Simulation summary

Calculations on Y3CrAl3Ge2 [P-62m] with r2SCAN yield a magnitude of the Ge quadrupole coupling constant of 38.1 MHz and a position of the highest-frequency peak in the germanium NQR spectrum of 6.34 MHz.
With r²SCAN+rVV10, we obtain for C5H4CoNO3P [P21/c] a magnitude of the Co quadrupole coupling constant of 75.3 MHz, a position of the highest-frequency peak in the cobalt NQR spectrum of 15.5 MHz, an EFG Vzz (P) of 0.44 ×10²¹ V/m² and a phosphorus electric field gradient (EFG) asymmetry parameter of 0.65.
With r2SCAN, we obtain for KCmO2 [R-3m] a magnitude of the O quadrupole coupling constant of 0.119 MHz and a position of the highest-frequency peak in the oxygen NQR spectrum of 0.036 MHz.
With r²SCAN+rVV10, we obtain for RbKSnSeS2 [P-1] a magnitude of the K quadrupole coupling constant of 1.05 MHz, a position of the highest-frequency peak in the potassium NQR spectrum of 0.524 MHz, an EFG Vzz (Sn) of -13.0 ×10²¹ V/m², a tin electric field gradient (EFG) asymmetry parameter of 1, an EFG Vzz (Se) of 38.6 ×10²¹ V/m² and a selenium electric field gradient (EFG) asymmetry parameter of 0.06.
Calculations on Pt2ZnAl2 [P4/mbm] with r2SCAN yield a magnitude of the Al quadrupole coupling constant of 8.15 MHz and a position of the highest-frequency peak in the aluminum NQR spectrum of 2.26 MHz.
With r2SCAN, we obtain for Ba2Au4In3Bi [P-4m2] a magnitude of the Bi quadrupole coupling constant of 403 MHz and a position of the highest-frequency peak in the bismuth NQR spectrum of 67.1 MHz.
With r²SCAN+rVV10, we obtain for CsRbHgCl4 [P21/m] a magnitude of the Rb quadrupole coupling constant of 12.0 MHz and a position of the highest-frequency peak in the rubidium NQR spectrum of 6.38 MHz.
With r²SCAN+U, we obtain for BaMnF4 [Cmc21] a magnitude of the Mn quadrupole coupling constant of 10.2 MHz and a position of the highest-frequency peak in the manganese NQR spectrum of 3.01 MHz.
Calculations on Sr3CaMn2O5S2 [I-4m2] with r2SCAN yield a magnitude of the Mn quadrupole coupling constant of 46.1 MHz, a position of the highest-frequency peak in the manganese NQR spectrum of 13.8 MHz, an EFG Vzz (S) of 2.06 ×10²¹ V/m², a sulfur electric field gradient (EFG) asymmetry parameter of 0.09, a magnitude of the S quadrupole coupling constant of 3.46 MHz and a position of the highest-frequency peak in the sulfur NQR spectrum of 1.73 MHz.
Calculations on Mg3Ir3Cu2B [P-62m] with r2SCAN yield a magnitude of the Cu quadrupole coupling constant of 23.9 MHz, a position of the highest-frequency peak in the copper NQR spectrum of 12.0 MHz and a boron electric field gradient (EFG) asymmetry parameter of 0.00.
With r²SCAN+U, we obtain for Na2NiV2O4F6·2H2O [P21/c] a magnitude of the Ni quadrupole coupling constant of 9.32 MHz, a position of the highest-frequency peak in the nickel NQR spectrum of 4.82 MHz, an EFG Vzz (V) of -6.45 ×10²¹ V/m², a vanadium electric field gradient (EFG) asymmetry parameter of 0.47, a magnitude of the V quadrupole coupling constant of 8.11 MHz and a position of the highest-frequency peak in the vanadium NQR spectrum of 1.70 MHz.
Calculations on Rb2Cu2PdBr6 [C2/m] with r²SCAN+rVV10 yield a magnitude of the Cu quadrupole coupling constant of 48.4 MHz and a position of the highest-frequency peak in the copper NQR spectrum of 24.4 MHz.
Calculations on RbKMoS4 [P21/m] with r²SCAN+rVV10 yield a magnitude of the K quadrupole coupling constant of 1.87 MHz, a position of the highest-frequency peak in the potassium NQR spectrum of 1.07 MHz, an EFG Vzz (Mo) of 1.30 ×10²¹ V/m², a molybdenum electric field gradient (EFG) asymmetry parameter of 0.99, a magnitude of the Mo quadrupole coupling constant of 0.690 MHz and a position of the highest-frequency peak in the molybdenum NQR spectrum of 0.183 MHz.
With r2SCAN, we obtain for TaVMn2 [Pmma] a magnitude of the V quadrupole coupling constant of 0.633 MHz and a position of the highest-frequency peak in the vanadium NQR spectrum of 0.123 MHz.
Calculations on CsGaGeO4 [P63] with r2SCAN yield a magnitude of the Ga quadrupole coupling constant of 6.74 MHz, a position of the highest-frequency peak in the gallium NQR spectrum of 3.37 MHz, an EFG Vzz (Ge) of 0.88 ×10²¹ V/m², a germanium electric field gradient (EFG) asymmetry parameter of 0.00, a magnitude of the Ge quadrupole coupling constant of 4.17 MHz and a position of the highest-frequency peak in the germanium NQR spectrum of 0.695 MHz.
With r2SCAN, we obtain for La2TiPt3Ge4 [P-4m2] a magnitude of the Ti quadrupole coupling constant of 0.979 MHz and a position of the highest-frequency peak in the titanium NQR spectrum of 0.210 MHz.
Calculations on CaMoRuP2 [I-4m2] with r2SCAN yield a magnitude of the Mo quadrupole coupling constant of 4.87 MHz, a position of the highest-frequency peak in the molybdenum NQR spectrum of 1.46 MHz, an EFG Vzz (Ru) of 8.70 ×10²¹ V/m², a ruthenium electric field gradient (EFG) asymmetry parameter of 0.00, a magnitude of the Ru quadrupole coupling constant of 96.7 MHz and a position of the highest-frequency peak in the ruthenium NQR spectrum of 29.0 MHz.
Calculations on Sc3Pt3CuGe2 [P-62m] with r2SCAN yield a magnitude of the Cu quadrupole coupling constant of 26.3 MHz, a position of the highest-frequency peak in the copper NQR spectrum of 13.2 MHz, an EFG Vzz (Ge) of -7.34 ×10²¹ V/m², a germanium electric field gradient (EFG) asymmetry parameter of 0.00, a magnitude of the Ge quadrupole coupling constant of 34.8 MHz and a position of the highest-frequency peak in the germanium NQR spectrum of 5.80 MHz.
With r2SCAN, we obtain for LaAuZn2In [I-4m2] a magnitude of the Zn quadrupole coupling constant of 1.98 MHz, a position of the highest-frequency peak in the zinc NQR spectrum of 0.576 MHz, an EFG Vzz (In) of -10.3 ×10²¹ V/m², an indium electric field gradient (EFG) asymmetry parameter of 0.00, a magnitude of the In quadrupole coupling constant of 193 MHz and a position of the highest-frequency peak in the indium NQR spectrum of 32.2 MHz.
With r²SCAN+rVV10, we obtain for MgIn3Bi [P-1] a magnitude of the Bi quadrupole coupling constant of 321 MHz and a position of the highest-frequency peak in the bismuth NQR spectrum of 53.4 MHz.
With r2SCAN, we obtain for NaIrAs [P4/nmm] a magnitude of the As quadrupole coupling constant of 58.8 MHz and a position of the highest-frequency peak in the arsenic NQR spectrum of 29.4 MHz.
Calculations on TiPdCu2Zn [P21/m] with r2SCAN yield a magnitude of the Pd quadrupole coupling constant of 74.6 MHz, a position of the highest-frequency peak in the palladium NQR spectrum of 21.8 MHz, an EFG Vzz (Zn) of 1.22 ×10²¹ V/m², a zinc electric field gradient (EFG) asymmetry parameter of 0.42, a magnitude of the Zn quadrupole coupling constant of 3.59 MHz and a position of the highest-frequency peak in the zinc NQR spectrum of 1.04 MHz.
Calculations on V2MoPt [P4/mmm] with r2SCAN yield a magnitude of the Mo quadrupole coupling constant of 2.43 MHz and a position of the highest-frequency peak in the molybdenum NQR spectrum of 0.730 MHz.
With r²SCAN+rVV10, we obtain for CoSbTe3 [Pnma] a magnitude of the Sb quadrupole coupling constant of 196 MHz and a position of the highest-frequency peak in the antimony NQR spectrum of 56.9 MHz.
With r²SCAN+rVV10, we obtain for KMgAuTe2 [Cmme] a magnitude of the Mg quadrupole coupling constant of 5.36 MHz, a position of the highest-frequency peak in the magnesium NQR spectrum of 1.56 MHz, an EFG Vzz (Te) of 21.8 ×10²¹ V/m² and a tellurium electric field gradient (EFG) asymmetry parameter of 0.68.
With r²SCAN+U, we obtain for Bi2Ga2Cr2O9 [Pbam] a magnitude of the Ga quadrupole coupling constant of 16.4 MHz, a position of the highest-frequency peak in the gallium NQR spectrum of 8.29 MHz, an EFG Vzz (Cr) of 1.27 ×10²¹ V/m², a chromium electric field gradient (EFG) asymmetry parameter of 0.82, a magnitude of the Cr quadrupole coupling constant of 4.62 MHz and a position of the highest-frequency peak in the chromium NQR spectrum of 2.55 MHz.
With r2SCAN, we obtain for ScMgZrPd [P4mm] a magnitude of the Mg quadrupole coupling constant of 0.506 MHz, a position of the highest-frequency peak in the magnesium NQR spectrum of 0.152 MHz, an EFG Vzz (Zr) of 6.04 ×10²¹ V/m², a zirconium electric field gradient (EFG) asymmetry parameter of 0.00, a magnitude of the Zr quadrupole coupling constant of 25.7 MHz and a position of the highest-frequency peak in the zirconium NQR spectrum of 7.71 MHz.
With r2SCAN, we obtain for BaTa2O6 [C2/m] a magnitude of the Ta quadrupole coupling constant of 1053 MHz and a position of the highest-frequency peak in the tantalum NQR spectrum of 205 MHz.
Calculations on RbCrSnTe3 [P21/m] with r²SCAN+rVV10 yield a magnitude of the Cr quadrupole coupling constant of 2.05 MHz, a position of the highest-frequency peak in the chromium NQR spectrum of 1.09 MHz, an EFG Vzz (Sn) of -9.02 ×10²¹ V/m² and a tin electric field gradient (EFG) asymmetry parameter of 0.08.
With r2SCAN, we obtain for Nd2NCl2F [Ibam] a magnitude of the Cl quadrupole coupling constant of 1.72 MHz, a position of the highest-frequency peak in the chlorine NQR spectrum of 0.876 MHz, an EFG Vzz (F) of -1.34 ×10²¹ V/m² and a fluorine electric field gradient (EFG) asymmetry parameter of 0.97.
With r2SCAN, we obtain for Cs2RbHgH5 [I4/mcm] a magnitude of the Rb quadrupole coupling constant of 6.32 MHz and a position of the highest-frequency peak in the rubidium NQR spectrum of 3.16 MHz.
Calculations on SrLaMgNbO6 [I-4] with r2SCAN yield a magnitude of the La quadrupole coupling constant of 93.5 MHz, a position of the highest-frequency peak in the lanthanum NQR spectrum of 20.0 MHz, an EFG Vzz (Mg) of -0.33 ×10²¹ V/m², a magnesium electric field gradient (EFG) asymmetry parameter of 0.00, a magnitude of the Mg quadrupole coupling constant of 1.60 MHz and a position of the highest-frequency peak in the magnesium NQR spectrum of 0.479 MHz.